According to HSE06, with r2SCAN's spin-orbit correction, InZnMgAgTe₄ [I4̄] (light: sun, lifetime: 1, gap: HSE06, bands: semilocal) has a calculated band gap in the cell of 1.51 eV.